Calculated properties

Within PBEsol, antifluorite Mg2Si is found to have a volume of the unit cell (Z = 4) of 257.3 Å³.

Within r²SCAN, Tl3RhSr [I4mm, No. 107] is found to have a cell volume V of 279.1 Å³ and a number of formula units Z of 2.

Within optB86b-vdW, GeCl2 [P21/c, No. 14] is found to have a unit-cell volume of 325.7 Å³ and a number of atoms in the cell of 12.

Within PBE, AlGa5Sb6 [P3m1, No. 156] is found to have a conventional cell volume of 360.4 Å³, a number of atoms in the cell of 12 and a volume per atom of 30.03 Å³.